In₅GaBi (space group P4/mmm) by r²SCAN → permittivity at 633 nm (ε1) -34, permittivity at 633 nm (ε2) 21
orthorhombic GeS2 (space group Fdd2), As on Ge's site, site 8a at 0 0 0 by r2SCAN+rVV10 with HSE06 band edges → transition level above valence band (+1/0) 1.59 eV, transition level below conduction band (+1/0) 1.93 eV, transition level above valence band (0/-1) 1.99 eV, transition level below conduction band (0/-1) 1.54 eV
KNbS₂ (space group P2₁/m) by r²SCAN → formation energy -1.3 eV/atom
Li₄NpS₅ (space group I4/m) by r²SCAN → formation energy -1.4 eV/atom
c-BN, nearest-neighbor O_N–O_N pair by r²SCAN → binding energy (positive if they attract) (O_N(+1) + O_N(+1) → O_N–O_N(+2)) -0.74 eV, binding energy (positive if they attract) (O_N(-1) + O_N(+1) → O_N–O_N(0)) 1.93 eV
CdGeN2 (space group Pna21), O on N's site, site 4a at 0.05 0.59 0.34 by HSE06 → transition level above valence band (+1/0) 2.25 eV, transition level below conduction band (+1/0) 0.02 eV
C₄H₁₆Cl₂CuN₄O₈ (space group P-1) by r2SCAN+U+rVV10 → mean Bader charge (N) -1.12 e, mean Bader charge (H) 0.24 e, mean Bader charge (Cu) 1.09 e, mean Bader charge (C) 0.33 e, mean Bader charge (O) -1.05 e, mean Bader charge (Cl) 3.29 e
MnPt₂Sn₄ (space group R-3m) by r²SCAN → largest spin moment within a sphere 3.97 μB